- half-Heusler BiNiNd: r²SCAN volume of the unit cell 289.7 Å³, number of formula units Z 4, volume per atom 24.14 Å³